Computed values

crystal, symmetry, method, result
CdI2-type silicon disulfide, -, HSE06+D3, unit cell volume 51.51 Å³; number of formula units Z 1
AuSb4P5, P2/m, r²SCAN+rVV10, cell volume V (20 atoms) 498.6 Å³; volume per atom 24.93 Å³
B2 LuMg, Pm-3m, r²SCAN, cell volume 51.38 Å³; number of atoms in the cell 2; volume per atom 25.69 Å³
Al5Ga3P4As4, P1, r²SCAN, unit cell volume 279.1 Å³; number of formula units Z 1; volume per atom 17.44 Å³